Calculations on YRu2P2 [I4/mmm] with DFT-PBEsol yield an E_form of -1.12 eV/atom.
Calculations on La2Mn4RhB4 [Fmmm] with mBEEF (remark: doubtful: it includes the strain energy of another functional's geometry) yield an E_form of -0.26 eV/atom.
Calculations on CoNiAl2 [P4/mmm] with DFT-PBEsol yield an E_form of -0.63 eV/atom.
With r²SCAN+rVV10, we obtain for Tl2USb2S6 [P-1] an E_form of -0.75 eV/atom.
With DFT-HSE06, we obtain for CaSiP2O8 [C2/m] an E_form of -2.68 eV/atom.
Calculations on Sr2Cd2P3 [C2/m] with PET-OMAD-S (machine-learned potential) yield an E_form of -0.75 eV/atom.
With DFT-HSE06, we obtain for Mn3P [I-4] (remark: doubtful: it includes the strain energy of another functional's geometry) an E_form of 0.40 eV/atom.
With mBEEF, we obtain for Ge3As4 [P-43m] an E_form of 0.00 eV/atom.
With r²SCAN+rVV10, we obtain for SrTeS3 [P212121] an E_form of -1.03 eV/atom.
Calculations on NbGeAs [P4/nmm] with vdW-DF-C09 yield an E_form of -0.48 eV/atom.
Calculations on Ag2SnS2Se [Cmc2_1] with DFT-r2SCAN yield an E_form of -0.32 eV/atom.
With DFT-r2SCAN, we obtain for Sc4Rh2Ga [R-3m] an E_form of -0.76 eV/atom.
With DFT-HSE06, we obtain for Zr3WN6 [Cmc21] an E_form of -1.27 eV/atom.
With DFT-r2SCAN, we obtain for Y3Ta3OsIr4PtSb6 [Pmm2] an E_form of -0.86 eV/atom.
Calculations on Nb12AuSn3 [Pmmm] with DFT-r2SCAN yield an E_form of -0.19 eV/atom.
Calculations on ordered W0.5Mo0.5S2 [Amm2] with TM (remark: doubtful: it includes the strain energy of another functional's geometry) yield an E_form of -0.96 eV/atom.
Calculations on BiO2 [C2/c] with DFT-PBEsol yield an E_form of -1.06 eV/atom.
With DFT-r2SCAN, we obtain for LiY3Sc4Si3Te [P4/nmm] an E_form of -0.79 eV/atom.
With DFT-PBEsol, we obtain for Tb5YN4 [P-3m1] an E_form of -1.42 eV/atom.
With DFT-r2SCAN, we obtain for Zr2VRh5 [Pbam] an E_form of -0.74 eV/atom.
With DFT-r2SCAN, we obtain for Ba5Ir2O10 [C222_1] an E_form of -2.19 eV/atom.
With revTPSS, we obtain for Sc3Cu2Zn [P4/mmm] (remark: doubtful: it includes the strain energy of another functional's geometry) an E_form of -0.27 eV/atom.
With DFT-PBEsol, we obtain for Rh6PdPt [Cmmm] an E_form of 0.02 eV/atom.
Calculations on a disordered solid solution of Nb3Se2S2 [P6_3/m] with DFT-r2SCAN yield an E_form of -1.16 eV/atom.